[r²SCAN+rVV10 with HSE06 band edges] HfNBr/PtSe2 bilayer (remark: this method failed a lab check: barrier for holes): band offset VBM(PtSe2) − VBM(HfNBr) = 1.163 eV
[r²SCAN+rVV10] Tl5GaI6 (space group C2/m): I 5p orbital occupancy per atom = 5.2, normalized first moment of the occupied I 5p projected density of states about the VBM = -1.94 eV